Simulation summary

SevenNet-0+D3(BJ) (machine-learned potential) run on In3GaSe4 [Cm, monoclinic], sheet, number of layers: 1 finished: cleavage energy = 0.29 J/m²
r2SCAN+rVV10 run on MnHf2Te2 [I4/mmm, tetragonal] finished: net moment = 0.00 μB per atom
DFT-PBE run on NaGd3F10 [R3m] finished: volume = 13.6 Å³ per atom
DFT-r2SCAN run on Sr2CrO3 [Immm, orthorhombic] finished: energy of formation = -2.69 eV per atom
r2SCAN+U run on K2V4O9 [P-1, triclinic] finished: largest atomic moment = 0.68 μB, magnetisation = 0.00 T, lead of parallel spins over the best other order = -13 meV per magnetic atom
DFT-r2SCAN run on Ti5Sn [Cmmm, orthorhombic] finished: density = 5.48 g/cm³, energy above competing phases = 39 meV/atom, cohesive energy = 4.64 eV/atom, states at Fermi level = 0.60 per eV per atom
DFT-r2SCAN run on HfZrBSi [P4/mmm], on the lattice of HfZrCSi finished: resistivity at 300 K = 9.9 μΩ cm
DFT-r2SCAN run on SrV2B6 [Immm, orthorhombic] finished: bulk modulus = 203 GPa
r2SCAN+rVV10 run on BiTeCl [P4/nmm, tetragonal] finished: volume = 27.1 Å³ per atom
a learned potential, quasi-harmonic to first order, on a structure that the potential relaxed and DFT didn't run on Zr5Ir3B [P63/mcm] finished: mean linear thermal expansion at 300 K by a learned potential = 8.3 10⁻⁶/K, mean linear thermal expansion from 300 to 1000 K by a learned potential = 8.7 10⁻⁶/K, mean Grüneisen parameter at 300 K by a learned potential = 2.00, thermal pressure coefficient at 300 K by a learned potential = 4.41 MPa/K, thermal expansion along a at 300 K by a learned potential = 4.5 10⁻⁶/K, thermal expansion along b at 300 K by a learned potential = 4.5 10⁻⁶/K
r2SCAN+rVV10 run on BaMgBiAs [I4/mmm, tetragonal] finished: energy of formation = -1.01 eV per atom
DFT-r2SCAN run on Na2ZrSe3 [C2/m, monoclinic] finished: density = 4.32 g/cm³, cohesive energy = 4.12 eV/atom
DFT-r2SCAN run on LiCuBe4 [F-43m, cubic] finished: volume = 9.1 Å³ per atom
DFT-PBEsol run on NaCl-type LaSb finished: lattice constant a = 6.450 Å, density = 6.453 g/cm³, mean distance to the nearest neighbour = 3.225 Å, mean distance from Sb to its 6 nearest neighbours = 3.225 Å [expt.: a = 6.488 Å (NaCl type)]
DFT-r2SCAN run on Li4Cr2H13 [C2/m, monoclinic] finished: density = 1.59 g/cm³, energy above competing phases = 60 meV/atom, cohesive energy = 2.47 eV/atom
r2SCAN+rVV10 run on WMoO6 [P2_1, monoclinic] finished: energy of formation = -2.21 eV per atom
PET-OMAD-S (machine-learned potential) run on SrCd2Si2 [I4/mmm, tetragonal] (remark: without LO-TO splitting) finished: top optical phonon = 422 cm⁻¹
RPBE run on Hf2ZrS6, sheet finished: electron affinity = 5.07 eV
DFT-HSE06 run on Cs3Sb3O8 [P-3m1, trigonal] finished: calculated band gap = 2.00 eV
r2SCAN+rVV10 run on Ag2SiO3 [P212121] finished: net moment = 0.00 μB per atom
DFT-PBEsol run on cubic CsK2Sb finished: volume = 39.1 Å³ per atom
DFT-PBEsol run on Re3N [P-6m2, hexagonal] finished: resistivity at 300 K = 13.2 μΩ cm
DFT-PBE run on TiNbC [P3m1, trigonal] finished: volume = 13.6 Å³ per atom
DFT (LDA) run on Heusler TiRu2Al finished: mean Fermi velocity = 3.464 10⁵ m/s